compound & symmetry & case & method & electrical resistivity due to phonon scattering at 77 K in the Ziman approximation, using r2SCAN with any correction for spin-orbit interaction [μΩ cm] \\
\hline
TaIr$_2$ & I4$_1$/amd, No. 141 & spin-orbit: if heavy & the Boltzmann equation for a metal (r2SCAN, scaled by Ziman's formula, with PBEsol's spin-orbit correction) & 6.13 \\